| compound | symmetry | system | theory | remark | magnetic moment [μB/atom] |
|---|---|---|---|---|---|
| Ba5Ti4MoO15 | Cmmm, orthorhombic | - | r2SCAN meta-GGA | - | 0.0 |
| ReSi3P3 | Pm | - | r2SCAN meta-GGA | - | 0.0 |
| Mo2O5F2 | Cm, monoclinic | - | r2SCAN+rVV10 | - | 0.0 |
| FeIr2 | C2/m | spins parallel | DFT (PBEsol) | - | 0.7 |
| C15 ZrCo2 | - | - | RPBE | - | 0.4 |
| LaUAs2 | P4/mmm | - | PBEsol+SOC | - | 0.5 |
| hexagonal Sb2Te | - | - | vdW-DF-cx | - | 0.0 |
| Sr3Ta4O12 | Im-3 | - | r2SCAN+rVV10 | - | 0.0 |
| α-Mn2SiO4 | - | - | AM05 | in its own antiferromagnetic order | 0.0 |
| Sm3Ga2Sn3 | Cmcm | - | r2SCAN meta-GGA | 4f moments left out | 0.0 |
| CoPdAg2In | P3m1 | - | DFT (PBEsol) | - | 0.4 |
| Hf4Fe2In5 | P2/m | - | r2SCAN meta-GGA | - | 0.2 |
| CoAuSnSe3 | Cmcm, orthorhombic | - | r2SCAN meta-GGA | - | 0.0 |
| ZnGa2SiSb4 | P2221, orthorhombic | - | HSE06+D3 | - | 0.0 |
| Co4PdPt3 | I4/mmm, tetragonal | - | HSEsol | doubtful: it relaxed to a cell whose proportions differ from the given one's by over 8% | 1.3 |
| Sc2Mo | I4/mmm, tetragonal | - | DFT (PBEsol) | - | 0.0 |